compound; functional; remark; work of adhesion W_adh for rigid separation [J/m²]; interfacial spacing [Å]; work function Φ of the contact [eV]; shift of the vacuum level caused by the 2D overlayer [eV]
ZrNCl monolayer contacted by Td-MoTe2; r2SCAN+rVV10; -; 0.250; 3.201; 4.773; 0.032
GaS monolayer contacted by Zr(10-10); r2SCAN+rVV10; the sheet didn't stay whole; 6.662; 1.131; 3.714; 1.510
WSSe monolayer (Se side down) contacted by VS2; r2SCAN+rVV10; -; 0.350; 3.26; 5.69; 0.222
WSe2 monolayer contacted by Cu3Au(111); r2SCAN+rVV10; -; 0.592; 2.84; 5.21; -0.980
MoTe2 monolayer contacted by 1T-TaS2; r2SCAN+rVV10; -; 0.319; 3.475; 5.187; -0.322
monolayer GaS on TaSe2; r2SCAN+rVV10; -; 0.251; 3.40; 5.61; -0.179
h-BN monolayer contacted by Ti(10-10); r2SCAN+rVV10; -; 1.635; 2.169; 3.939; -0.810
ZrSe2 monolayer contacted by graphite; r2SCAN+rVV10; -; 0.292; 3.46; 4.42; 0.763
monolayer PdSe2 on Sn(101); r2SCAN+rVV10; -; 0.555; 2.601; 4.215; 0.319
SnS monolayer contacted by Co(10-10); r2SCAN+rVV10; the sheet didn't stay whole; 2.187; 1.718; 4.834; -0.949
monolayer arsenene on Pt3Sn(111); r2SCAN+rVV10; -; 1.480; 2.456; 5.000; -0.548